DFT results

Within HSE06, AgAuCl4 [C2/c] is found to have a computed monolayer bandgap E_g of 2.16 eV.

An interstitial Au atom in sinoite (Si2ON2) was studied in HSE06 (remark: further charges may be stable), where its ε(+/0) − E_v equals 3.68 eV, its donor ionization energy (+/0) equals 2.90 eV, its acceptor ionization energy (0/-) equals 4.07 eV and its E_c − ε(0/-) equals 2.51 eV.

amorphous ZrO2 with a largely disordered AlCa overlayer, interfacial oxygen 2 nm⁻² was studied in r2SCAN (remark: a learned potential made the glass), where its work function of the metal surface exposed by separating the interface equals 2.955 eV and its ideal work of separation with unrelaxed surfaces equals 3.343 J/m².

Within PBEsol, Cd1 Er3 N1 [Pm-3m, No. 221] is found to have a total magnetic moment per atom of 1.5 μ_B/atom.